{"formula": "monoclinic Co2La3Ge4(010) surface", "sg": "C2/m, no. 12", "case": "6.2 Å film", "xc": "PBEsol", "surface energy [J/m2]": 1.37}
{"formula": "Sr2CuO2(CO3)", "sg": "I-42m", "xc": "r2SCAN", "gap slope with pressure [meV/GPa]": 1.5, "calculated gap slope with log volume [eV]": -0.14, "calculated least direct gap slope with log volume [eV]": 1.70, "log moment slope with log volume": 0.17, "hydrostatic bulk modulus [GPa]": 94.8}
{"formula": "rhombohedral hafnium diselenide", "sg": "R-3m, no. 166", "xc": "r2SCAN+rVV10", "lowest optical phonon at the zone centre (negative if imaginary) [cm⁻¹]": 104.6}
{"formula": "triclinic Bi2SbAsS6Se2", "sg": "P1, no. 1", "xc": "PET-MAD-S 1.6 (machine-learned potential)", "lowest optical phonon at the zone centre (negative if imaginary) [cm⁻¹]": 35.84}
{"formula": "monoclinic C13H15FN2O2", "sg": "C2/c, no. 15", "xc": "r2SCAN+rVV10 shifted to the HSE06 gap", "refractive index at long wavelengths": 1.87, "electronic permittivity": 3.51, "refractive index at 589 nm": 2.00, "birefringence at long wavelengths": 0.582, "birefringence at 589 nm": 0.707, "Abbe number": 6.2}
{"formula": "tetragonal Ga4ZnCu", "sg": "I4/mcm, no. 140", "xc": "r2SCAN", "states at the Fermi level per eV per atom of its element (Cu 3d)": 0.070, "states at the Fermi level per eV per atom of its element (Zn 3d)": 0.011, "states at the Fermi level per eV per atom of its element (Ga 4s)": 0.084, "states at the Fermi level per eV per atom of its element (Ga 4p)": 0.22}
{"formula": "Sr2Pt3CuAl4", "sg": "P-4m2", "xc": "r2SCAN", "energy of formation [eV/atom]": -0.88}
{"formula": "rhombohedral Zn4HgSe2Te3", "sg": "R3m, no. 160", "xc": "SOGGA", "remark": "doubtful: it includes the strain energy of another functional's geometry", "energy of formation [eV/atom]": -0.34}